{"compound": "tetragonal TaNi6Ga", "space_group": "P4/mmm", "method": "mBEEF", "remark": "doubtful: it includes the strain energy of another functional's geometry", "E_form [eV/atom]": -0.4}
{"compound": "Ag2GeTeO6", "space_group": "R3", "method": "r2SCAN+D3(BJ)-ATM", "hole effective mass (harmonic mean over directions) [m_0]": 1.660}
{"compound": "tetragonal Ni5Cu2Ga", "space_group": "I4/mmm", "method": "r2SCAN", "average Bader charge of Ni [e]": -0.10, "average Bader charge of Cu [e]": 0.02, "average Bader charge of Ga [e]": 0.45}
{"compound": "cubic VCoRuZn", "space_group": "F-43m", "method": "r2SCAN", "logarithmic derivative of the magnetic moment with respect to volume": 8.42, "modulus of hydrostatic compression [GPa]": 208}
{"compound": "baddeleyite-type TiO2", "space_group": "P21/c", "system": "Ti vacancy", "method": "HSE06", "remark": "further charges may be stable", "(0/+2) level relative to the valence band maximum [eV]": 0.87, "(0/+2) level's depth below the conduction band minimum [eV]": 2.97, "(-4/0) level relative to the valence band maximum [eV]": 1.75, "(-4/0) level's depth below the conduction band minimum [eV]": 2.08}
{"compound": "Zn3In2MoO9", "space_group": "Cmcm", "method": "HSE06", "atomic volume [Å³ per atom]": 12}
{"compound": "MgCuP", "space_group": "Pnma", "system": "Mg on Cu's site, in the growth that favours it most", "method": "r2SCAN with HSE06 band edges", "remark": "further charges may be stable", "formation energy ΔEf with the Fermi level at the center of the bandgap [eV]": 1.13}
{"compound": "trigonal AlSiO3", "space_group": "P-31m", "method": "PBEsol+D3(BJ)", "average high-frequency dielectric constant": 3.243, "directionally averaged long-wavelength refractive index": 1.801, "birefringence (ne − no)": -0.015}